DFT results

With r2SCAN+rVV10, we obtain for BaMg(CO$_{3}$)$_{2}$ in R-3c a wavenumber of the most intense Raman band in the region above 50 cm⁻¹ of 124 1/cm, a Raman efficiency of the most intense line above 50 cm⁻¹ of 86.7 10⁻⁹ per cm and steradian, a total Raman dS/dΩ (non-LO modes with ω > 50 cm⁻¹) of 160.7 10⁻⁹ per cm and steradian, an area of the strongest Raman peak normalized to the total area above 50 cm⁻¹ (LO phonons omitted) of 54 % and an ω$_{max}$(Γ) without LO-TO splitting of 1478 1/cm.

With rev-vdW-DF2, we obtain for CaCl2-type PtO$_{2}$ a wavenumber of the most intense Raman band in the region above 50 cm⁻¹ of 260 1/cm and an ω$_{max}$(Γ) without LO-TO splitting of 682 1/cm. Experimentally, PtO2 (α, P-3m1) has a highest zone-centre phonon of 560 cm⁻¹ (Eg, highest of Raman-active modes only, Raman scattering).

Calculations on BaSn(BO$_{3}$)$_{2}$ in R-3 with r2SCAN meta-GGA yield a wavenumber of the most intense Raman band in the region above 50 cm⁻¹ of 405 1/cm, a Raman efficiency of the most intense line above 50 cm⁻¹ of 93.6 10⁻⁹ per cm and steradian, a total Raman dS/dΩ (non-LO modes with ω > 50 cm⁻¹) of 168.0 10⁻⁹ per cm and steradian and an area of the strongest Raman peak normalized to the total area above 50 cm⁻¹ (LO phonons omitted) of 56 %.